Simulation summary

Hf7B10N2 [R-3m] | r²SCAN | cell volume (hexagonal axes) 584.2 Å³ | number of atoms in the cell 57
orthorhombic ScZr2Fe [Pnma, No. 62] | MACE-MPA-0 (machine-learned potential) | cell volume (Z = 4) 320.9 Å³ | volume per atom 20.05 Å³
monoclinic C13H10N4Te5 [C2, No. 5] | rVV10 | cell volume 946.1 Å³ | number of formula units Z 2
tetragonal K3TaBi2O9 [P4/mmm, No. 123] | r²SCAN | cell volume (Z = 1) 208.2 Å³ | volume per atom 13.88 Å³
tetragonal CuMg2GaTe4 [I-42m, No. 121] | r²SCAN+rVV10 | cell volume 481.1 Å³ | number of atoms in the cell 16
rhombohedral GeTiO3 [R-3, No. 148] | r²SCAN | cell volume (hexagonal axes, Z = 6) 435.3 Å³
TiTa3 [R-3m] | MACE-MPA-0 (machine-learned potential) | cell volume (hexagonal axes, Z = 3) 214.2 Å³
cubic RbKSiF6 [F-43m, No. 216] | r²SCAN | cell volume (36 atoms) 559.4 Å³ | volume per atom 15.54 Å³
cubic SrLaZnSbO6 [F-43m, No. 216] | PBEsol+U | cell volume 505.7 Å³ | number of atoms in the cell 40 | volume per atom 12.64 Å³
Mo4Cr [I4/m] | PBEsol | cell volume 145.8 Å³ | number of formula units Z 2
cubic Ni3PdO4 [Pm-3m, No. 221] | r²SCAN+U | cell volume (8 atoms) 78.96 Å³ | volume per atom 9.870 Å³
monoclinic potassium hexafluorocobaltate(III) (K3CoF6) [C2/c, No. 15] | r²SCAN+U | cell volume (80 atoms) 1234 Å³
orthorhombic molybdenum borocarbide (Mo2BC) [Cmcm, No. 63] | RPBE | cell volume 168.8 Å³ | number of atoms in the cell 16
triclinic BaVF6 [P-1, No. 2] | r²SCAN+U | cell volume (Z = 1) 111.1 Å³ | volume per atom 13.89 Å³
hexagonal TiMoN2 [P-6m2, No. 187] | PBEsol | cell volume (Z = 1) 38.63 Å³
monoclinic SrCa5Pt3Li3 [Cm, No. 8] | PBEsol | cell volume 661.3 Å³ | number of atoms in the cell 24
Sc3Se2S [Immm] | r²SCAN | cell volume (Z = 2) 235.4 Å³ | volume per atom 19.62 Å³
gamma''-NbNi3 | PBEsol | cell volume (Z = 2) 95.14 Å³
tetragonal Cu8TlAl27As18Se18 [P-4m2, No. 115] | HSEsol | cell volume (72 atoms) 1606 Å³
rhombohedral CaZn25OS25 [R3, No. 146] | r²SCAN | cell volume (hexagonal axes, Z = 3) 3045 Å³
monoclinic Zr2NiZnAl2 [C2/m, No. 12] | PET-OMat-S (machine-learned potential) | cell volume (12 atoms) 203.7 Å³
hexagonal Sc3GaC [P63/mmc, No. 194] | PBEsol | cell volume (10 atoms) 174.6 Å³ | volume per atom 17.46 Å³
Bi2SeSTe [Cm] | rVV10 | cell volume 308.1 Å³ | number of atoms in the cell 10
cubic La12Ni6Pb [Im-3, No. 204] | r²SCAN | cell volume 1079 Å³ | number of formula units Z 2 | volume per atom 28.39 Å³